Al3VO6 (R3, #146), ion: Cu, by: interstitial, directions: 1
functional: r2SCAN (on a learned potential's structures, which DFT didn't relax again where its forces were small, with any size correction from that potential's own relaxations)
interstitial Cu migration barrier along the lowest-energy path: 1.19 eV